[r2SCAN meta-GGA] In3P2As [#25], (001) biaxial strain, ε = +1%: energy relative to the unstrained structure = 1.442 meV/atom, half-trace of the in-plane stress tensor (compression negative) = 0.868 GPa